Simulation summary

With r²SCAN+U shifted to the HSE06 gap, we obtain for Sc2AlMoO6 [R3] an onset of direct absorption at 1 per μm of 3.31 eV, a calculated onset above band gap of 0.18 eV, an onset of direct absorption at 10 per μm of 4.20 eV, a direct absorption at 589 nm of 0.00 per μm and an efficiency of an ideal solar cell 0.5 μm thick by direct absorption of 2.0 %.

With DFT-r2SCAN, we obtain for Ti8Ge2Sb [C2/m] an elastic constant (C11) of 171 GPa, an elastic constant (C12) of 98.9 GPa, an elastic constant (C13) of 58.0 GPa, an elastic constant (C22) of 179 GPa, an elastic constant (C23) of 100 GPa and an elastic constant (C33) of 239 GPa.

With DFT-HSE06, we obtain for the point defect Sn_As in InAsSe3 [Cmc2_1] (remark: further charges may be stable) a transition level above valence band (+1/-1) of 0.76 eV and a transition level below conduction band (+1/-1) of 0.46 eV.

With SG4, we obtain for CsY2TlTe4 [P-6m2] a formation energy of -1.17 eV per atom.

Calculations on Tm on Ag's site in β-AgVO3 [Cm] (site 2a at 0.3 0 0.91) with DFT-HSE06 (remark: further charges may be stable; 4f levels left out) yield a transition level above valence band (+2/0) of 1.83 eV and a transition level below conduction band (+2/0) of 1.02 eV.

Calculations on In3(PO4)2 [I-43d] with DFT-HSE06 yield a calculated band gap of 4.48 eV.

With DFT-HSE06, we obtain for the (110) surface of Fe4Ge [I4/m] (8.7 Å film) a net magnetic moment of 2.33 μB per atom.

With r²SCAN+U, we obtain for Ca2MnWO6 [R3] a formation energy of -2.76 eV per atom.

Calculations on KSe3 [C2] with r²SCAN with spin–orbit coupling (remark: The undoped crystal's own electrons and holes change the coefficient by 10 μV/K or more up to 10¹⁸ per cm³ at 600 K and up to 10¹⁹ at 900 K, and the second set's often at heavier doping and lower temperature too. Those values, of which some even have their sign reversed, hang on the gap, and on giving electrons and holes the same relaxation time. r2SCAN usually makes a gap too narrow. HSE06 gives these bands a gap of 1.12 eV) yield a undoped Seebeck coefficient (third, 300 K) of 284 μV/K, a undoped Seebeck coefficient (third, 600 K) of 228 μV/K and a undoped Seebeck coefficient (third, 900 K) of 14 μV/K.

Calculations on Li8AmO6 [R-3] with DFT-r2SCAN yield a mean Bader basin volume (Li) of 3.0 Å³, a mean Bader basin volume (Am) of 15.7 Å³ and a mean Bader basin volume (O) of 17.2 Å³.

With r²SCAN shifted to the HSE06 gap with spin–orbit coupling, we obtain for LiLaTh2N4 [Cmcm] a refractive index at 589 nm (along a) of 3.03, a refractive index at 589 nm (along b) of 2.94 and a refractive index at 589 nm (along c) of 2.71.

With r²SCAN+SOC, we obtain for tungsten hemiboride [I4/mcm] a density of states within about 0.4 eV of the Fermi level of 0.489 states/eV per atom.